Computed values

According to r2SCAN+rVV10, Na3CrPu2Te6 (C2/m) has a hull distance of 41 meV per atom, an energy of cohesion of 3.58 eV atom⁻¹, a ρ of 6.27 g/cm^3 and a formation energy E$_{f}$ calculated with spin–orbit coupling (SOC) of -1.102 eV atom⁻¹.
At the DFT (r2SCAN) level, Na$_{2}$UGeO$_{6}$ (P4$_{2}$/m, No. 84) shows a hull distance of 0.0 meV per atom, an energy of cohesion of 5.40 eV atom⁻¹, a ρ of 5.37 g/cm^3 and a formation energy E$_{f}$ calculated with spin–orbit coupling (SOC) of -2.560 eV atom⁻¹.
According to r2SCAN+U, Fe$_{5}$(PO$_{4}$)$_{4}$ (P-1, No. 2) has a hull distance of 20 meV per atom and a ρ of 3.59 g/cm^3.
According to r2SCAN+rVV10, C$_{13}$H$_{13}$N$_{3}$O$_{3}$ (P-1, No. 2) has a hull distance of 325 meV per atom, an energy of cohesion of 4.89 eV atom⁻¹ and a ρ of 1.49 g/cm^3.
According to r2SCAN+U, Li2FeIn(P2O7)2 (P1) has a hull distance of 0.0 meV per atom and a ρ of 3.30 g/cm^3.
At the r2SCAN+rVV10 level, Cs$_{2}$LiInBi$_{2}$ (Ibam, No. 72) shows a hull distance of 0.0 meV per atom, an energy of cohesion of 2.40 eV atom⁻¹, a ρ of 5.85 g/cm^3 and a formation energy E$_{f}$ calculated with spin–orbit coupling (SOC) of -0.570 eV atom⁻¹.
At the DFT (r2SCAN) level, Sr$_{2}$Cu$_{2}$ZrSe$_{5}$ (C2/m, No. 12) shows a hull distance of 7 meV per atom, an energy of cohesion of 4.45 eV atom⁻¹ and a ρ of 5.58 g/cm^3.
At the DFT (r2SCAN) level, RbTlMgF6 (Imma) shows a hull distance of 28 meV per atom, an energy of cohesion of 3.94 eV atom⁻¹, a ρ of 4.59 g/cm^3 and a formation energy E$_{f}$ calculated with spin–orbit coupling (SOC) of -2.835 eV atom⁻¹.
According to DFT (r2SCAN), xonotlite (Ca$_{6}$Si$_{6}$O$_{17}$(OH)$_{2}$) (P-1, No. 2) has a hull distance of 4 meV per atom, an energy of cohesion of 6.07 eV atom⁻¹ and a ρ of 2.69 g/cm^3. Experiment gives Ca6Si6O17(OH)2 (xonotlite) a density of 2.71 g/cm³ (natural mineral).
At the DFT (r2SCAN) level, SrBiCuOSe$_{2}$ (P2$_{1}$/m, No. 11) shows a hull distance of 3 meV per atom, an energy of cohesion of 3.95 eV atom⁻¹, a ρ of 6.74 g/cm^3 and a formation energy E$_{f}$ calculated with spin–orbit coupling (SOC) of -1.255 eV atom⁻¹.
At the r2SCAN+rVV10 level, CsCdP (P4/nmm) shows a hull distance of 0.0 meV per atom, an energy of cohesion of 2.38 eV atom⁻¹ and a ρ of 5.27 g/cm^3.
According to r2SCAN+U, ZrV3O9 (Cc) has a hull distance of 50 meV per atom and a ρ of 2.92 g/cm^3.
According to DFT (r2SCAN), TlHg$_{3}$F$_{7}$ (C2/m, No. 12) has a hull distance of 36 meV per atom, an energy of cohesion of 2.52 eV atom⁻¹, a ρ of 8.70 g/cm^3 and a formation energy E$_{f}$ calculated with spin–orbit coupling (SOC) of -1.608 eV atom⁻¹.
At the DFT (r2SCAN) level, Hf$_{3}$Pt$_{4}$Bi$_{4}$ (I-42m, No. 121) shows a hull distance of 57 meV per atom, an energy of cohesion of 5.34 eV atom⁻¹, a ρ of 13.31 g/cm^3 and a formation energy E$_{f}$ calculated with spin–orbit coupling (SOC) of -0.645 eV atom⁻¹.
At the DFT (r2SCAN) level, Li$_{3}$(NH$_{2}$)$_{2}$I (Cmc2$_{1}$, No. 36) shows a hull distance of 29 meV per atom, an energy of cohesion of 3.19 eV atom⁻¹, a ρ of 2.37 g/cm^3 and a formation energy E$_{f}$ calculated with spin–orbit coupling (SOC) of -0.697 eV atom⁻¹.
At the r2SCAN+rVV10 level, Mg$_{4}$SiTe$_{6}$ (Cc, No. 9) shows a hull distance of 26 meV per atom, an energy of cohesion of 3.21 eV atom⁻¹, a ρ of 4.24 g/cm^3 and a formation energy E$_{f}$ calculated with spin–orbit coupling (SOC) of -0.740 eV atom⁻¹.
At the DFT (r2SCAN) level, K$_{3}$MoN$_{3}$ (Cmcm, No. 63) shows a hull distance of 0.0 meV per atom, an energy of cohesion of 3.75 eV atom⁻¹ and a ρ of 3.07 g/cm^3.
At the DFT (r2SCAN) level, CdZnS2 (Pna21) shows a hull distance of 6 meV per atom, an energy of cohesion of 3.00 eV atom⁻¹ and a ρ of 4.51 g/cm^3.
At the r2SCAN+U+rVV10 level, C4H6Mn2O6 (P21/c) shows a hull distance of 76 meV per atom and a ρ of 2.53 g/cm^3.
At the DFT (r2SCAN) level, NaLiUS3 (P21/m) shows a hull distance of 38 meV per atom, an energy of cohesion of 4.50 eV atom⁻¹, a ρ of 4.57 g/cm^3 and a formation energy E$_{f}$ calculated with spin–orbit coupling (SOC) of -1.671 eV atom⁻¹.
According to DFT (r2SCAN), Ba6Pd5O15 (C2) has a hull distance of 2 meV per atom, an energy of cohesion of 4.70 eV atom⁻¹ and a ρ of 6.61 g/cm^3.
At the r2SCAN+rVV10 level, CuClF$_{2}$ (P-1, No. 2) shows a hull distance of 92 meV per atom, an energy of cohesion of 3.16 eV atom⁻¹ and a ρ of 3.51 g/cm^3.
According to r2SCAN+U, FeInVF6 (C2) has a hull distance of 59 meV per atom and a ρ of 3.73 g/cm^3.
At the DFT (r2SCAN) level, SrTiF$_{6}$ (R-3m, No. 166) shows a hull distance of 0.0 meV per atom, an energy of cohesion of 5.40 eV atom⁻¹ and a ρ of 4.01 g/cm^3.
According to r2SCAN+rVV10, KNaTl$_{2}$Cl$_{4}$ (P2/m, No. 10) has a hull distance of 41 meV per atom, an energy of cohesion of 3.18 eV atom⁻¹, a ρ of 4.38 g/cm^3 and a formation energy E$_{f}$ calculated with spin–orbit coupling (SOC) of -1.631 eV atom⁻¹.
According to DFT (r2SCAN), Mg$_{2}$ZnSe$_{2}$S (Cmc2$_{1}$, No. 36) has a hull distance of 30 meV per atom, an energy of cohesion of 3.45 eV atom⁻¹ and a ρ of 3.53 g/cm^3.
At the DFT (r2SCAN) level, Y$_{2}$MnO$_{2}$Se$_{2}$ (C2/m, No. 12) shows a hull distance of 72 meV per atom, an energy of cohesion of 5.81 eV atom⁻¹ and a ρ of 5.57 g/cm^3.
According to r2SCAN+rVV10, ordered CrSe$_{1.5}$S$_{0.5}$ (P3m1, No. 156) has a hull distance of 182 meV per atom, an energy of cohesion of 3.69 eV atom⁻¹ and a ρ of 5.30 g/cm^3.
At the r2SCAN+rVV10 level, K$_{4}$InI$_{5}$ (I4/mmm, No. 139) shows a hull distance of 14 meV per atom, an energy of cohesion of 2.81 eV atom⁻¹, a ρ of 3.53 g/cm^3 and a formation energy E$_{f}$ calculated with spin–orbit coupling (SOC) of -1.430 eV atom⁻¹.
At the DFT (r2SCAN) level, Sr₃La₂PuN₆ (C2/m) shows a hull distance of 0.0 meV per atom, an energy of cohesion of 4.97 eV atom⁻¹, a ρ of 6.81 g/cm^3 and a formation energy E$_{f}$ calculated with spin–orbit coupling (SOC) of -1.241 eV atom⁻¹.
At the r2SCAN+rVV10 level, C10H6B2N4F4 (C2/m) shows a hull distance of 389 meV per atom, an energy of cohesion of 5.36 eV atom⁻¹ and a ρ of 1.76 g/cm^3.
At the r2SCAN+rVV10 level, Eu$_{3}$SnI$_{8}$ (R-3m, No. 166) shows a hull distance of 10 meV per atom, an energy of cohesion of 3.37 eV atom⁻¹, a ρ of 5.14 g/cm^3 and a formation energy E$_{f}$ calculated with spin–orbit coupling (SOC) of -1.491 eV atom⁻¹.